Simulation summary

cerussite (PbCO3) in Pnma by r2SCANh => volume of the conventional unit cell 268.6 Å³, number of atoms in the cell 20, volume per atom 13.43 Å³
SnGeC$_{6}$ in P$\bar{4}$2m by DFT-r2SCAN => unit cell volume (8 atoms) 75.74 Å³
CdAgTlS$_{2}$ in P2/c by PET-OMAD-S (machine-learned potential) => volume of the conventional unit cell 247.7 Å³, number of atoms in the cell 10
AlCuIr in F$\bar{4}$3m by RPBE => unit-cell volume (12 atoms) 189.5 Å³
Mo$_{3}$Mn$_{4}$O$_{13}$ in I$\bar{4}$2m by DFT-PBE => unit cell volume 664.0 Å³, number of formula units Z 2
CsAgTe in P4/nmm by DFT-HSE06 => volume of the conventional unit cell 217.7 Å³, number of atoms in the cell 6, volume per atom 36.29 Å³
Sr$_{3}$SiO in Pnma by r2SCAN+rVV10 => volume of the unit cell (Z = 4) 506.6 Å³
uranium monosilicide in Cmcm by DFT-r2SCAN => cell volume (Z = 4) 160.3 Å³
W$_{3}$Hf$_{4}$ in Imm2 by DFT-PBE => unit cell volume 271.7 Å³, number of formula units Z 2, volume per atom 19.41 Å³
Zn$_{4}$BeSe$_{5}$ in I$\bar{4}$ by DFT-PBEsol => unit cell volume 422.4 Å³, number of atoms in the cell 20, volume per atom 21.12 Å³
Hg$_{2}$SSe in P3m1 by DFT-PBE => unit cell volume 462.8 Å³, number of formula units Z 4
TaVRe2 in Fm-3m by DFT-r2SCAN => volume of the unit cell (Z = 4) 241.0 Å³, volume per atom 15.06 Å³
Ga$_{2}$In$_{2}$SbP$_{3}$ in Fmm2 by DFT-PBEsol => volume of the conventional unit cell 786.7 Å³, number of formula units Z 4
orpiment (arsenious sulfide) by SCAN => cell volume 498.0 Å³, number of formula units Z 4
Co13Ge3 in Pm-3m by DFT-r2SCAN => volume of the conventional unit cell 180.6 Å³, number of formula units Z 1
Mg2GeO4 in Fd-3m by DFT-r2SCAN => unit cell volume 559.9 Å³, number of formula units Z 8, volume per atom 9.999 Å³
carborundum in P$\bar{6}$m2 by DFT-PBEsol => cell volume V (Z = 1) 17.92 Å³
Ca$_{2}$SrPN in Cc by DFT-PBEsol => unit cell volume (Z = 4) 438.4 Å³
VNbO$_{4}$ in P2/c by r2SCAN+U => unit-cell volume 131.2 Å³, number of formula units Z 2
CsRbZnSe in F-43m by WC => unit-cell volume 525.8 Å³, number of formula units Z 4
cubic Laves phase Al$_{2}$Sc by PET-OMat-S (machine-learned potential) => unit cell volume 436.9 Å³, number of formula units Z 8, volume per atom 18.20 Å³
Ge$_{5}$Si$_{3}$ in Amm2 by PET-OMAD-S (machine-learned potential) => conventional cell volume 345.5 Å³, number of formula units Z 2, volume per atom 21.59 Å³
InSc$_{2}$N$_{3}$ in P$\bar{3}$m1 by AM05 => conventional cell volume (6 atoms) 69.77 Å³
Ge$_{2}$BiInSe$_{5}$ in Cm by DFT-r2SCAN => unit cell volume (18 atoms) 484.6 Å³
Al$_{3}$CuO$_{6}$ in R3 by DFT-r2SCAN => unit cell volume (hexagonal axes) 523.8 Å³, number of formula units Z 6
Nb3Cr5 in Cmmm by PET-OMat-S (machine-learned potential) => cell volume 226.2 Å³, number of formula units Z 2
Zn$_{2}$IrSr in Cm by DFT-PBEsol => conventional cell volume (8 atoms) 172.6 Å³
BaSe in Pm-3m by DFT-PBEsol => unit-cell volume (Z = 1) 60.27 Å³
ZnSnSb2 in I-42d by DFT-r2SCAN => cell volume V (Z = 4) 504.7 Å³, volume per atom 31.54 Å³
AlCuAg$_{2}$ in C2/c by EAM (force field) => volume of the unit cell 505.2 Å³, number of formula units Z 8
ScInGaAlO6 in R3 by DFT-PBEsol => conventional cell volume (hexagonal axes, 30 atoms) 309.9 Å³
In$_{4}$P$_{3}$As in Amm2 by DFT-PBEsol => cell volume 416.9 Å³, number of formula units Z 2, volume per atom 26.06 Å³